Calculated properties

α-quartz SiO₂, Cu in an interstitial position adjacent to B replacing Si | HSE06 | (1+/0) thermodynamic transition level above the valence band edge 2.69 eV | (1+/0) thermodynamic transition level below the conduction band edge 5.09 eV
CaZnO₂ (Pna2₁, no. 33), O self-interstitial | r²SCAN with HSE06 band edges | (0/1-) thermodynamic transition level above the valence band edge 1.96 eV | (0/1-) thermodynamic transition level below the conduction band edge 1.88 eV | (1-/2-) thermodynamic transition level above the valence band edge 2.31 eV | (1-/2-) thermodynamic transition level below the conduction band edge 1.53 eV
Hf₇ZrO₁₆ (P-1, no. 2), Hf self-interstitial | HSE06 (remark: further charges may be stable) | (1+/0) thermodynamic transition level above the valence band edge 4.68 eV | (1+/0) thermodynamic transition level below the conduction band edge 0.90 eV
Pr₂O₂Te (I4/mmm, no. 139), Te vacancy | DD-RSH-CAM (remark: further charges may be stable; 4f levels left out) | (2+/1+) thermodynamic transition level above the valence band edge 2.18 eV | (2+/1+) thermodynamic transition level below the conduction band edge 0.49 eV | (1+/0) thermodynamic transition level above the valence band edge 2.46 eV | (1+/0) thermodynamic transition level below the conduction band edge 0.21 eV
Cu2ZnSiS4 (Pc), Co on Zn's site | r²SCAN with HSE06 band edges (remark: Its formation energy is below zero at every Fermi level, so either the crystal takes up this defect in bulk, or a competing phase that would limit it isn't listed) | (0/1-) thermodynamic transition level above the valence band edge 1.95 eV | (0/1-) thermodynamic transition level below the conduction band edge 1.10 eV
Tc₃Se₄I (P2₁/c, no. 14), Tc vacancy, site multiplicity 4, Wyckoff letter e, coordinates 0.04 0.06 0.66 | r²SCAN+rVV10 with HSE06 band edges (remark: further charges may be stable) | (1+/0) thermodynamic transition level above the valence band edge 0.26 eV | (1+/0) thermodynamic transition level below the conduction band edge 1.19 eV | (0/1-) thermodynamic transition level above the valence band edge 0.81 eV | (0/1-) thermodynamic transition level below the conduction band edge 0.64 eV | (1-/2-) thermodynamic transition level above the valence band edge 1.25 eV | (1-/2-) thermodynamic transition level below the conduction band edge 0.20 eV
RbZn₄(BO₃)₃ (P2/c, no. 13), Rb vacancy | r²SCAN with HSE06 band edges (remark: further charges may be stable) | (0/1-) thermodynamic transition level above the valence band edge 1.26 eV | (0/1-) thermodynamic transition level below the conduction band edge 3.50 eV
BeAl₂SiN₄ (I-42m, no. 121), Mn replacing Al | r²SCAN with HSE06 band edges | (0/1-) thermodynamic transition level above the valence band edge 2.98 eV | (0/1-) thermodynamic transition level below the conduction band edge 1.71 eV
Y2SiO5 (P21/c), interstitial Si | r²SCAN with HSE06 band edges (remark: further charges may be stable) | (4+/2+) thermodynamic transition level above the valence band edge 3.31 eV | (4+/2+) thermodynamic transition level below the conduction band edge 3.21 eV | (2+/2-) thermodynamic transition level above the valence band edge 4.90 eV | (2+/2-) thermodynamic transition level below the conduction band edge 1.62 eV | (2-/3-) thermodynamic transition level above the valence band edge 5.88 eV
BaCuSi₂P₃ (P2₁/m, no. 11), H in an interstitial position | r²SCAN with HSE06 band edges (remark: further charges may be stable) | (1+/1-) thermodynamic transition level above the valence band edge 0.92 eV | (1+/1-) thermodynamic transition level below the conduction band edge 0.22 eV
Ga₃O₃(PO₄) (R3m, no. 160), vanadium replacing Ga | r²SCAN with HSE06 band edges | (2+/1+) thermodynamic transition level above the valence band edge 1.67 eV | (2+/1+) thermodynamic transition level below the conduction band edge 3.76 eV | (1+/0) thermodynamic transition level above the valence band edge 3.11 eV | (1+/0) thermodynamic transition level below the conduction band edge 2.33 eV
Li4Ta3NbO12 (R3), W on Ta's site, site 3a at 0 0 0.39 | HSE06 | (1+/0) thermodynamic transition level above the valence band edge 4.12 eV | (1+/0) thermodynamic transition level below the conduction band edge 1.06 eV | (0/1-) thermodynamic transition level above the valence band edge 4.35 eV | (0/1-) thermodynamic transition level below the conduction band edge 0.83 eV | (1-/2-) thermodynamic transition level above the valence band edge 4.55 eV | (1-/2-) thermodynamic transition level below the conduction band edge 0.63 eV
baddeleyite (ZrO₂), O vacancy adjacent to Cl replacing O | r²SCAN (remark: Cl_O–v_O(+5) may not be converged) | (5+/3+) thermodynamic transition level above the valence band edge -0.53 eV
Sr₂Al₂O₅ (Ima2, no. 46), O vacancy, Wyckoff 8c, x = 0.01, y = 0.75, z = 0.25 | DD-RSH-CAM (remark: further charges may be stable) | (2+/1+) thermodynamic transition level above the valence band edge 4.28 eV | (2+/1+) thermodynamic transition level below the conduction band edge 2.03 eV | (1+/0) thermodynamic transition level above the valence band edge 4.96 eV | (1+/0) thermodynamic transition level below the conduction band edge 1.35 eV
Al₂O₃ (Pbcn, no. 60), Mg replacing Al | HSE06 (remark: further charges may be stable) | (1+/0) thermodynamic transition level above the valence band edge 0.58 eV | (1+/0) thermodynamic transition level below the conduction band edge 6.91 eV | (0/1-) thermodynamic transition level above the valence band edge 0.94 eV | (0/1-) thermodynamic transition level below the conduction band edge 6.55 eV; vs measured: Al2O3 (phase not stated): defect level above the valence band 0.7 eV (for Mg, acceptor on Al site, hole release energy), defect level above the valence band 0.7 eV (for Mg, acceptor, Al site, hole emission energy, thermal annealing kinetics)
4H-SiC (P63mc), Mg on Si's site next to vanadium (V, which isn't a vacancy) on Si's site | r²SCAN (remark: at or just beyond a band edge in HSE06) | (2-/3-) thermodynamic transition level above the valence band edge 2.95 eV
bridgmanite (MgSiO₃) (Pnma, no. 62), Li replacing Mg | r²SCAN with HSE06 band edges (remark: further charges may be stable) | (0/1-) thermodynamic transition level above the valence band edge 1.47 eV | (0/1-) thermodynamic transition level below the conduction band edge 6.46 eV
RbSbS2 (P-1), Te on Sb's site, site 2i at 0.28 0.99 0.59 | DD-RSH-CAM | (1+/1-) thermodynamic transition level above the valence band edge 1.77 eV | (1+/1-) thermodynamic transition level below the conduction band edge 1.50 eV
MgZn₃S₄ (I-42m, no. 121), Zn vacancy, Wyckoff 4d, x = 0, y = 0.5, z = 0.25 | r²SCAN with HSE06 band edges | (2+/0) thermodynamic transition level above the valence band edge 0.65 eV | (2+/0) thermodynamic transition level below the conduction band edge 2.96 eV | (1-/2-) thermodynamic transition level above the valence band edge 1.63 eV | (1-/2-) thermodynamic transition level below the conduction band edge 1.99 eV
LiCuCO3 (P21/c), Pm on Cu's site | r²SCAN with HSE06 band edges (remark: further charges may be stable; 4f levels left out) | (2+/1+) thermodynamic transition level above the valence band edge 1.25 eV | (2+/1+) thermodynamic transition level below the conduction band edge 2.32 eV | (1+/0) thermodynamic transition level above the valence band edge 1.31 eV | (1+/0) thermodynamic transition level below the conduction band edge 2.26 eV
Mg₂HgSe₃ (Cc, no. 9), Hg on the Mg site, site 4a: 0 0.08 0 | DD-RSH-CAM | (2+/0) thermodynamic transition level above the valence band edge 0.56 eV | (2+/0) thermodynamic transition level below the conduction band edge 2.27 eV
Ba₃Ga₂O₆ (I4/mmm, no. 139), O vacancy, 8g site at (0, 0.5, 0.09) | r²SCAN with HSE06 band edges (remark: further charges may be stable; The perfect crystal gains by a distortion that a defect or a carrier set off in another calculation, so it is probably unstable at 0 K, and these numbers are for the undistorted form; Its formation energy is below zero at every Fermi level, so either the crystal takes up this defect in bulk, or a competing phase that would limit it isn't listed) | (2+/1+) thermodynamic transition level above the valence band edge 2.35 eV | (2+/1+) thermodynamic transition level below the conduction band edge 0.07 eV | (1+/0) thermodynamic transition level above the valence band edge 2.40 eV | (1+/0) thermodynamic transition level below the conduction band edge 0.02 eV
Mg₃Al₂Si₃O₁₂ garnet, B replacing Si | HSE06 | (0/1-) thermodynamic transition level above the valence band edge 1.56 eV | (0/1-) thermodynamic transition level below the conduction band edge 5.50 eV
Zr2Pt2GaBi (I-42d), C on Bi's site | r²SCAN with HSE06 band edges | (0/1-) thermodynamic transition level above the valence band edge 0.04 eV | (0/1-) thermodynamic transition level below the conduction band edge 1.21 eV